Computed values

Q: What does DFT-PBEsol give for a (10-10)-oriented surface of Al$_{6}$Ga$_{2}$Fe [#189] (d$_{slab}$ = 18.2 Å)?
A: The theoretical electronic band gap is 0.0 eV.

Task: estimate the AM05 result for LiBaSi [#194].
Answer: theoretical electronic band gap 0.0 eV

Task: estimate the DFT-r2SCAN result for ZnGeB$_{2}$O$_{6}$ [#148].
Answer: theoretical electronic band gap 4.8 eV

Task: estimate the DFT-HSE06 result for ThAg$_{2}$Rb$_{2}$Te$_{4}$ [#12].
Answer: theoretical electronic band gap 1.2 eV

Q: What does SCAN+rVV10 give for the (001) surface of CaAuBiSe3 [P21/m] (9.5 Å film)?
A: The theoretical electronic band gap is 0.7 eV.

Task: estimate the HSE06+D3 result for ordered Ga$_{0.625}$Al$_{0.375}$Te$_{0.125}$Se$_{0.875}$ [#156] ((0001)-plane biaxial strain: -0.75%).
Answer: theoretical electronic band gap 1.1 eV

Task: estimate the DFT-r2SCAN result for AgNi$_{2}$S$_{4}$ [#10].
Answer: theoretical electronic band gap 0.0 eV

Q: What does DFT-r2SCAN give for Al$_{2}$GaPdSc$_{3}$Ge$_{2}$ [#38]?
A: The theoretical electronic band gap is 0.0 eV.

Task: estimate the r2SCAN+rVV10 result for YTe$_{2}$ [#129].
Answer: theoretical electronic band gap 0.0 eV

Q: What does DFT-r2SCAN give for NiSrLi$_{2}$H$_{6}$ [#12]?
A: The theoretical electronic band gap is 0.9 eV.

Task: estimate the DFT-r2SCAN result for IrTh$_{4}$CsSi$_{11}$ [#187].
Answer: theoretical electronic band gap 0.0 eV